DFT results

Compound & Symmetry & System & Theory & Lattice thermal conductivity within one 100 nm grain (a) [W/(m K)] & Lattice thermal conductivity within one 100 nm grain (b) [W/(m K)] & Lattice thermal conductivity within one 100 nm grain (c) [W/(m K)] \\
\hline
tetragonal CsRbCa2Bi2 & P4mm & at 600 K & r2SCAN+rVV10 & 0.70 & 0.70 & 0.28 \\
orthorhombic perovskite NaZnF3 & - & at 300 K & DFT-r2SCAN & 2.0 & 2.2 & 2.1 \\
rhombohedral Ba3FeUS6 & R-3c & at 300 K & r2SCAN+rVV10 & 0.95 & 0.95 & 1.4 \\
monoclinic NbV3O8 & Cm & at 600 K & r2SCAN+U & 2.4 & 3.6 & 2.3 \\